Calculated properties

| compound | symmetry | theory | polarization extinction ratio (PER) of the wire grid at 365 nm [dB] | transmittance of the wire-grid polariser at a wavelength of 365 nm [%] |
|---|---|---|---|---|
| Pt2Cu | P-3m1, #164 | Meep, on r²SCAN | 23.4 | 67 |